According to r2SCAN, AuLa<sub>4</sub>Pd<sub>12</sub> [Im-3m] has a number of electrons in occupied 5d states per Au atom of 9.6 and a centre of gravity of the occupied Au 5d states with respect to the Fermi energy of -4.56 eV.
According to r2SCAN, CGe<sub>2</sub>Pb<sub>2</sub>Sn [I-4m2] has a lowest zone-center optical phonon frequency (negative if imaginary) of 40.03 cm^-1.
At the r2SCAN level, Ag<sub>8</sub>InMg<sub>2</sub> [Imm2] shows an imaginary part of the interband dielectric function at 0.5 eV of 99, an imaginary part of the interband dielectric function at 0.75 eV of 42, an imaginary part of the interband dielectric function at 1 eV of 41, an imaginary part of the interband dielectric function at 1.25 eV of 25, an imaginary part of the interband dielectric function at 1.5 eV of 14 and an imaginary part of the interband dielectric function at 2 eV of 5.3.
At the r²SCAN + SOC level, negative charge carriers (e⁻) in CuAu-type As<sub>2</sub>GaIn (remark: The undoped crystal's own electrons and holes change the coefficient by 10 μV/K or more up to 10¹⁸ per cm³ at 900 K, and the second set's often at heavier doping and lower temperature too. Those values hang on the gap, and on giving electrons and holes the same relaxation time. r2SCAN usually makes a gap too narrow. HSE06 gives these bands a gap of 0.59 eV) shows a thermopower at 300 K for a doping level of 1e+18 cm⁻³ of -96 uV/K and a thermopower at 300 K for a doping level of 1e+19 cm⁻³ of -34 uV/K.
According to r2SCAN, AlCOSc [P6<sub>3</sub>mc] (temp. 300 K) has a median mean free path of heat carriers of 56 nm, a median group speed of heat-conducting phonon modes of 5.3 km s⁻¹ and a κ-weighted median phonon relaxation time of 9.7 ps.
At the r2SCAN level, an InNTb<sub>3</sub>(100) slab [Pm-3m] (Tb<sub>2</sub>N-terminated, with TbIn beneath) shows a workfunction of 3.15 eV.
At the r2SCAN level, the 155Gd Mössbauer resonance in double perovskite GdO<sub>6</sub>RuSr<sub>2</sub> shows a Gd isomer shift relative to the SmPd<sub>3</sub> source of 0.44 mm/s, a quadrupolar coupling constant at the Gd nucleus of 0.95 mm/s and a Gd-site V<sub>zz</sub> of 2.15 ×10²¹ V/m².
At the r2SCAN level, Al<sub>5</sub>CuHf [P4/mmm] shows a real part of the relative permittivity at 633 nm of -3.1 and an imaginary part of the dielectric function at 633 nm of 22.